DFT results

We ran DFT-LDA on half-Heusler TiIrAs (F-43m) (at 4 GPa) and found that its lowest optical phonon at the zone centre (negative if imaginary) is 219.1 cm⁻¹.

When Ba2PO4I (P2_1/c) is calculated with r2SCAN meta-GGA, the mean Bader charge (Ba) is 1.64 e, the mean Bader charge (P) is 3.85 e, the mean Bader charge (O) is -1.58 e and the mean Bader charge (I) is -0.79 e.